Simulation summary

compound  space group  case  method  remark  result  experimental value
orthorhombic W2TeSeS2  No. 31  -  vdW-DF3-opt2  -  energy per unit area required to peel a layer from the bulk 26.8 meV Å⁻²  -
tetragonal Ba-Sn-Bi compound BaSnBi2  No. 123  -  r²SCAN  -  calculated density 8.44 g/cm^3; decomposition energy (negative if stable) 145 meV/atom; cohesive energy 2.92 eV atom⁻¹; electronic DOS g(EF) 0.68 per eV per atom  -
rhombohedral TiSiC2  No. 160  (0001) in-plane biaxial strain of +2%, no out-of-plane cell relaxation  PBE0  -  theoretical bandgap energy 2.78 eV  -
Al6Ga30N36 doped with calcium  -  -  VASP (PBE+U)  -  energy of the defect level above the VB edge 0.7997 eV; DLTS peak temperature Tm 349 K; energy of the luminescence band 2.32 eV; electron radiative capture coefficient 0.165 10⁻¹³ cm³/s  -
monoclinic zirconium nitride (Zr4N5)  No. 12  -  r2SCAN+rVV10  -  spectral bandwidth of optical hyperbolicity 0.32 eV; CIELAB chroma C*ab 17; lightness index L* 51; a* (redness/greenness) 7; CIELAB yellow-blue coordinate b* -16; smallest eigenvalue of the plasma frequency tensor 1.78 eV  -
rhombohedral ThCl2F2  No. 166  -  r2SCAN+rVV10  -  heat of formation -3.39 eV atom⁻¹  -
tetragonal sodium beryllium arsenide (NaBe2As2)  No. 139  wavelength: 633, thickness: 10  GGA-PBEsol  -  a* (redness/greenness) 17; CIELAB yellow-blue coordinate b* 50; CIELAB chroma C*ab 53; flat-surface absorptance averaged over the solar spectrum 43 %; visible light transmission (VLT) at 10 nm film thickness 81 %; spectral bandwidth of optical hyperbolicity 2.00 eV  -
α-NaVO3  C2/c  -  GGA-PBE  -  net magnetic moment μ 0.00 μB per atom  -
orthorhombic cesium sodium lead oxide (Cs3NaPb7O16)  No. 63  -  r2SCAN+rVV10  -  calculated density 6.44 g/cm^3; decomposition energy (negative if stable) 47 meV/atom; cohesive energy 3.82 eV atom⁻¹  -
tetragonal nickel zinc germanide (NiZnGe)  No. 127  -  r²SCAN  -  net magnetic moment μ 0.00 μB per atom  -
TaNb3O8  Pmmm  -  HSE  -  theoretical bandgap energy 0.00 eV  -
LaNi2As2  P4/nmm  -  r²SCAN  -  elastic shear modulus 58 GPa; E-modulus 151 GPa  -
tetragonal lithium scandium oxide (LiScO2)  No. 141  -  r²SCAN  -  electron large-polaron effective mass 1.216 m0; electron Fröhlich coupling constant α 2.51; Eb of the large electron polaron 207.2 meV; mode-averaged longitudinal polar-optical phonon energy 81 meV; electronic dielectric constant used for the polaron calculation 3.94; zero-frequency permittivity ε(0) used in polaron modelling 23.0  -
tetragonal Mo2Ti2CN  No. 119  -  GGA-PBEsol  without LO-TO splitting  highest-frequency Γ mode without LO–TO splitting 760 1/cm  -
tetragonal sodium copper hydride (NaCuH2)  No. 122  temperature: 600, bands: hse06, doping: 21  r2SCAN's bands fitted to HSE06's (with spin-orbit coupling)  -  band gap (+) or band overlap (−) of the band structure used, in HSE06 with SOC 2.69 eV  -
cadmium telluride (CdTe)  -  under uniaxial strain of +3% in the [001] direction, other dimensions fixed  r²SCAN  -  effective mass of electrons 0.08 m0  unstrained CdTe (F-43m): electron mass 0.11 m_e (density-of-states)
LaSiH  Cmcm  -  r2SCAN+rVV10  -  average volume per atom 17.9 A^3/atom  -
B1 SrTe  -  (110) biaxial strain, ε = +2.4%  WC  doubtful  effective mass of electrons 0.35 m0  -
monoclinic Sb2AsNF  No. 12  -  GGA-PBE  -  heat of formation -0.32 eV atom⁻¹  -
hexagonal Ca-Cu-Bi compound CaCuBi  No. 194  treated as non-magnetic  r2SCAN+rVV10  -  bulk modulus 53 GPa  -
hexagonal Na-Pd-Tl compound NaPd3Tl5  No. 191  -  r²SCAN  -  lowest optical phonon frequency 28 1/cm; highest zone-centre vibrational wavenumber excluding the longitudinal-optical (LO) shift 197 1/cm; frequency ω for in-phase motion of sodium and its periodic copies 80 1/cm  -
tetragonal potassium indium telluride (KInTe2)  No. 119  -  r2SCAN+rVV10  -  heat of formation -0.82 eV atom⁻¹  -
monoclinic PbSi2O6  No. 15  -  HSE  -  theoretical bandgap energy 3.17 eV  -
hexagonal erbium rhodium boride (ErRh3B2)  No. 191  -  GGA-PBE  -  calculated density 10.47 g/cm^3; decomposition energy (negative if stable) 0 meV/atom; electronic DOS g(EF) 0.38 per eV per atom  -